Calculated properties

KScHf2O6 (Pmm2, no. 25)
functional: PW91
conventional cell volume (Z = 1): 145.1 Å³
volume per atom: 14.51 Å³

Ba3Al4 (Immm, no. 71)
functional: DFT (r2SCAN)
conventional cell volume: 499.0 Å³
number of atoms in the cell: 14
volume per atom: 35.64 Å³

TaPtRhZn (I-4m2, no. 119)
functional: r2SCAN+rVV10
conventional cell volume: 117.5 Å³
number of atoms in the cell: 8
volume per atom: 14.69 Å³

Ba2RhGe (R3m, no. 160)
functional: r2SCAN+rVV10
conventional cell volume (hexagonal axes): 433.6 Å³
number of formula units Z: 3
volume per atom: 36.13 Å³

Ta3NbNi4Ga4 (P-43m, no. 215)
functional: hybrid DFT (HSE06)
conventional cell volume: 184.8 Å³
number of formula units Z: 1
volume per atom: 15.40 Å³

kotulskite (PdTe) (P6_3/mmc, no. 194)
functional: DFT (r2SCAN)
conventional cell volume: 86.90 Å³
number of atoms in the cell: 4

Li2CuCl3 (I4/mmm, no. 139)
functional: DFT (PBEsol)
conventional cell volume (12 atoms): 192.1 Å³
volume per atom: 16.00 Å³

HfZrSi (Ima2)
functional: DFT (r2SCAN)
conventional cell volume: 227.7 Å³
number of atoms in the cell: 12

MgPb2Sn2Te5 (Imm2, no. 44)
functional: DFT (PBEsol)
conventional cell volume (20 atoms): 622.4 Å³

L12 Pt3Al
functional: rSCAN
conventional cell volume (4 atoms): 59.08 Å³
volume per atom: 14.77 Å³

Be26NiSe27 (F-43m, no. 216)
functional: DFT (r2SCAN)
conventional cell volume (216 atoms): 3752 Å³
volume per atom: 17.37 Å³

Zr3PdZn2 (P4/mmm, no. 123)
functional: DFT-LDA
conventional cell volume: 103.8 Å³
number of atoms in the cell: 6

L10 AuCu (P4/mmm, no. 123)
functional: EAM (force field)
conventional cell volume: 28.85 Å³
number of atoms in the cell: 2
volume per atom: 14.43 Å³

Sc2SeS (R-3m)
functional: DFT-LDA
conventional cell volume (hexagonal axes): 213.3 Å³
number of formula units Z: 3

SnSiO4 (Pmn2_1, no. 31)
functional: PBEsol+D3(BJ)
conventional cell volume: 119.9 Å³
number of formula units Z: 2

Ga5Al3P6As2 (Cm, no. 8)
functional: DFT (r2SCAN)
conventional cell volume: 669.5 Å³
number of formula units Z: 2
volume per atom: 20.92 Å³

FeCoSi4 (R-3m, no. 166)
functional: DFT (PBEsol)
conventional cell volume (hexagonal axes, 18 atoms): 228.8 Å³

VS2 (R-3m, no. 166)
functional: r2SCAN+rVV10
remark: not the ground state; doubtful
conventional cell volume (hexagonal axes, Z = 3): 157.2 Å³
volume per atom: 17.47 Å³

Sr2CdTeO6 (Fm-3m)
functional: DFT (PBEsol)
conventional cell volume: 555.9 Å³
number of atoms in the cell: 40

Ca4SnPbTe6 (C2/m, no. 12)
functional: DFT (r2SCAN)
conventional cell volume: 794.3 Å³
number of atoms in the cell: 24

CsSnBi (C222_1, no. 20)
functional: DFT (r2SCAN)
conventional cell volume: 1047 Å³
number of formula units Z: 8

ZrTiAg (I4mm)
functional: DFT (r2SCAN)
conventional cell volume (Z = 2): 114.9 Å³
volume per atom: 19.15 Å³

AgAlGe2As4 (I-4)
functional: DFT (r2SCAN)
conventional cell volume (Z = 2): 375.8 Å³

MnO (P42/mmc)
functional: DFT (PBE)
remark: not the ground state
conventional cell volume: 46.30 Å³
number of atoms in the cell: 4